* GeSiO4 [Cmmm], +0.8% biaxial strain in the (010) plane: vdW-DF2 total energy per atom referenced to zero strain 2.175 meV per atom, mean in-plane normal stress in the tension-positive convention 5.017 GPa
* Ti3Al7 [C2/m], -3.6% biaxial strain in the (001) plane, other dimensions held: PET-OMAD-S (machine-learned potential) total energy per atom referenced to zero strain 34.73 meV per atom, mean in-plane normal stress in the tension-positive convention -10.97 GPa